DFT results

Within r²SCAN, silver iron chromium selenide (AgFeCr$_4$Se$_8$) (F$\bar{4}$3m) is found to have a mean atoms-in-molecules (AIM) basin volume for Ag of 22.0 Å³, a mean atoms-in-molecules (AIM) basin volume for Fe of 14.3 Å³, a mean atoms-in-molecules (AIM) basin volume for Cr of 10.8 Å³ and a mean atoms-in-molecules (AIM) basin volume for Se of 27.3 Å³.
Within r²SCAN with HSE06 band edges, vanadium at the Cd position in Cd$_4$OS$_3$ (Pmn2$_1$) (2a site (0, 0.82, 0.45), most favorable growth conditions for the defect) (remark: further charges may be stable) is found to have a formation energy in the +2 charge state with the Fermi level at the valence band maximum of -0.21 eV and a formation energy in the +1 charge state with the Fermi level at the valence band maximum of 0.51 eV.
Within PBEsol+D3(BJ), O$_6$Si$_2$Sn (C222) (ordered P2 structure with 33% unlike-atom pairs) (remark: doubtful: it includes the strain energy of another functional's geometry) is found to have a formation energy per atom of -2.26 eV per atom.
C$_8$H$_{12}$Br$_2$Se (C2/c) was studied in r²SCAN+rVV10, where its C$_{44}$ equals 4.9 GPa, its C$_{55}$ equals 5.5 GPa, its C$_{66}$ equals 9.8 GPa, its C$_{15}$ equals 2.0 GPa, its C$_{25}$ equals -0.1 GPa and its C$_{35}$ equals -0.8 GPa.